r²SCAN+rVV10 gives InRaSb (space group Pnma) a unit cell volume (Z = 4) of 461.4 Å³ and a volume per atom of 38.45 Å³.

PBE predicts that InBNP (space group P3m1) has a unit cell volume (4 atoms) of 56.56 Å³.

MACE-MPA-0 (machine-learned potential) predicts that HfTi3N4 (space group C2/m) has a volume of the conventional unit cell (16 atoms) of 162.7 Å³.

AM05 gives langbeinite-type thallium cadmium sulfate a conventional cell volume (76 atoms) of 1154 Å³.

HSEsol gives Ba2Se4Ti (space group P2_1/m) a unit cell volume of 425.0 Å³, a number of formula units Z of 2 and a volume per atom of 30.36 Å³.

PBEsol predicts that CoF5Lu (space group C2/c) has a cell volume V of 393.4 Å³ and a number of atoms in the cell of 28.

PBEsol predicts that Ca2OPbSr (space group P4/mmm) has a unit cell volume of 119.2 Å³, a number of formula units Z of 1 and a volume per atom of 23.84 Å³.

r²SCANh predicts that Li5Nb5O18W (space group P1) has a cell volume V of 335.8 Å³, a number of atoms in the cell of 29 and a volume per atom of 11.58 Å³.

SevenNet-0 (machine-learned potential) predicts that InAlSn4O2 (space group P-6m2) has a cell volume of 192.2 Å³ and a number of formula units Z of 1.

r2SCAN gives Ba3PbSn2O9 (space group P-3m1) a volume of the conventional unit cell (15 atoms) of 219.5 Å³.

r2SCAN gives MgZnCdSe2Te (space group P1) a volume of the unit cell (12 atoms) of 334.3 Å³.

r²SCAN+rVV10 gives GeHgK2S4 (space group I-42m) a unit cell volume of 386.4 Å³, a number of atoms in the cell of 16 and a volume per atom of 24.15 Å³.

MACE-MPA-0 (machine-learned potential) predicts that As5In6P (space group Pm) has a unit cell volume (Z = 1) of 349.8 Å³.

SevenNet-0 (machine-learned potential) predicts that CuMnP2Y (space group I-4m2) (remark: not the ground state) has a conventional cell volume of 145.5 Å³ and a number of atoms in the cell of 10.

PBEsol predicts that strontium metaniobate (SrNb2O6) (space group C2/m) has a unit-cell volume of 262.0 Å³ and a number of formula units Z of 2.

r2SCAN predicts that Al4Be16Rh3Ru (space group R3m) has a unit cell volume (hexagonal axes) of 679.7 Å³ and a number of formula units Z of 3.